Simulation summary

| Compound | Symmetry | Method | Result |
|---|---|---|---|
| ordered Mg0.5Zn0.5Se | Pmc21, no. 26 | r²SCAN+rVV10 | spontaneous polarisation 54.6 μC/cm2; upper bound on the polarization switching barrier 123 meV atom⁻¹; polar double-well depth (upper bound) 123 meV atom⁻¹; ideal polarisation reversal field (upper limit) 30.7 MV/cm; nonpolar reference energy per atom above the polar state 123 meV atom⁻¹ |
| GaSnON | Pca21, no. 29 | r²SCAN+rVV10 | spontaneous polarisation 91.6 μC/cm2; upper bound on the polarization switching barrier 143 meV atom⁻¹; polar double-well depth (upper bound) 143 meV atom⁻¹; ideal polarisation reversal field (upper limit) 29.1 MV/cm; nonpolar reference energy per atom above the polar state 143 meV atom⁻¹ |
| Mg2CrNb2O8 | C2/c | r²SCAN+U | spontaneous polarisation 0.0 μC/cm2 |
| Ba2HfTiO6 | P4mm | r2SCAN | spontaneous polarisation 24.4 μC/cm2; upper bound on the polarization switching barrier 10.9 meV atom⁻¹; polar double-well depth (upper bound) 10.9 meV atom⁻¹; ideal polarisation reversal field (upper limit) 8.1 MV/cm; nonpolar reference energy per atom above the polar state 10.9 meV atom⁻¹ |